monoclinic IrY2Si (No. 11) was studied in r²SCAN, where its distance to the convex hull equals 59 meV per atom, its E_coh equals 5.93 eV/atom, its total DOS at the Fermi energy equals 0.61 per eV per atom, its bare electronic specific heat coefficient γ equals 5.72 mJ/(mol K²), its crystallographic density Dx equals 7.47 g/cc and its heat of formation with spin-orbit effects included equals -0.915 eV/atom.
orthorhombic YbAsS (No. 62) was studied in r²SCAN, where its distance to the convex hull equals 103 meV per atom, its E_coh equals 4.15 eV/atom, its total DOS at the Fermi energy equals 1.36 per eV per atom, its bare electronic specific heat coefficient γ equals 9.63 mJ/(mol K²) and its crystallographic density Dx equals 7.18 g/cc.
Within r²SCAN, monoclinic In2IrY8 (No. 12) is found to have a distance to the convex hull of 86 meV per atom, an E_coh of 4.51 eV/atom, a total DOS at the Fermi energy of 0.75 per eV per atom, a bare electronic specific heat coefficient γ of 19.4 mJ/(mol K²), a crystallographic density Dx of 6.01 g/cc and a heat of formation with spin-orbit effects included of -0.428 eV/atom.
tetragonal Cu3S2 (No. 113) was studied in r²SCAN, where its distance to the convex hull equals 0.0 meV per atom, its E_coh equals 3.79 eV/atom, its total DOS at the Fermi energy equals 0.66 per eV per atom, its bare electronic specific heat coefficient γ equals 7.75 mJ/(mol K²) and its crystallographic density Dx equals 5.53 g/cc.
Within r²SCAN, tetragonal LaCa2SiN (No. 123) is found to have a distance to the convex hull of 0.0 meV per atom, an E_coh of 4.48 eV/atom, a total DOS at the Fermi energy of 0.02 per eV per atom, a bare electronic specific heat coefficient γ of 0.30 mJ/(mol K²) and a crystallographic density Dx of 3.77 g/cc.
Within r²SCAN+rVV10, orthorhombic Sn4Sb2AsSe (No. 42) is found to have a distance to the convex hull of 36 meV per atom, an E_coh of 3.27 eV/atom, a total DOS at the Fermi energy of 0.31 per eV per atom, a bare electronic specific heat coefficient γ of 5.84 mJ/(mol K²), a crystallographic density Dx of 6.66 g/cc and a heat of formation with spin-orbit effects included of -0.111 eV/atom.
Within r²SCAN, tetragonal Ni2BaSi2 (No. 129) is found to have a distance to the convex hull of 144 meV per atom, an E_coh of 4.59 eV/atom, a total DOS at the Fermi energy of 0.47 per eV per atom, a bare electronic specific heat coefficient γ of 5.50 mJ/(mol K²) and a crystallographic density Dx of 5.38 g/cc.
Within r²SCAN, tetragonal NiMnZr4 (No. 97) is found to have a distance to the convex hull of 52 meV per atom, an E_coh of 5.25 eV/atom, a total DOS at the Fermi energy of 1.20 per eV per atom, a bare electronic specific heat coefficient γ of 16.98 mJ/(mol K²) and a crystallographic density Dx of 6.90 g/cc.
Within r²SCAN, ZrRuPdGa (I-4m2) is found to have a distance to the convex hull of 42 meV per atom, an E_coh of 5.40 eV/atom, a total DOS at the Fermi energy of 0.27 per eV per atom, a bare electronic specific heat coefficient γ of 2.56 mJ/(mol K²) and a crystallographic density Dx of 9.67 g/cc.
monoclinic Sn4Ti3Zr2 (No. 14) was studied in r²SCAN, where its distance to the convex hull equals 0.0 meV per atom, its E_coh equals 4.78 eV/atom, its total DOS at the Fermi energy equals 0.70 per eV per atom, its bare electronic specific heat coefficient γ equals 14.94 mJ/(mol K²), its crystallographic density Dx equals 7.16 g/cc and its heat of formation with spin-orbit effects included equals -0.508 eV/atom.
tetragonal In5PdCo4 (No. 123) was studied in r²SCAN, where its distance to the convex hull equals 187 meV per atom, its E_coh equals 3.47 eV/atom, its total DOS at the Fermi energy equals 0.45 per eV per atom, its bare electronic specific heat coefficient γ equals 10.6 mJ/(mol K²) and its crystallographic density Dx equals 9.67 g/cc.
Within r²SCAN, triclinic PtIr4Rh7 (No. 2) is found to have a distance to the convex hull of 8 meV per atom, an E_coh of 6.05 eV/atom, a total DOS at the Fermi energy of 1.08 per eV per atom, a bare electronic specific heat coefficient γ of 30.6 mJ/(mol K²), a crystallographic density Dx of 16.66 g/cc and a heat of formation with spin-orbit effects included of -0.037 eV/atom.
ZrNiIr2 (P4/mmm) was studied in r²SCAN, where its distance to the convex hull equals 19 meV per atom, its E_coh equals 6.81 eV/atom, its total DOS at the Fermi energy equals 0.70 per eV per atom, its bare electronic specific heat coefficient γ equals 6.60 mJ/(mol K²), its crystallographic density Dx equals 15.08 g/cc and its heat of formation with spin-orbit effects included equals -0.659 eV/atom.
Within r²SCAN, Sc4GaSbO (Cmcm) is found to have a distance to the convex hull of 81 meV per atom, an E_coh of 4.93 eV/atom, a total DOS at the Fermi energy of 0.57 per eV per atom, a bare electronic specific heat coefficient γ of 9.38 mJ/(mol K²), a crystallographic density Dx of 4.76 g/cc and a heat of formation with spin-orbit effects included of -1.451 eV/atom.
Within r²SCAN, AgZnIn (P4/nmm) is found to have a distance to the convex hull of 60 meV per atom, an E_coh of 2.24 eV/atom, a total DOS at the Fermi energy of 0.23 per eV per atom, a bare electronic specific heat coefficient γ of 1.65 mJ/(mol K²) and a crystallographic density Dx of 8.32 g/cc.
Within r²SCAN+rVV10, tetragonal La2CaO2 (No. 139) is found to have a distance to the convex hull of 123 meV per atom, an E_coh of 5.72 eV/atom, a total DOS at the Fermi energy of 0.51 per eV per atom, a bare electronic specific heat coefficient γ of 6.05 mJ/(mol K²) and a crystallographic density Dx of 3.87 g/cc.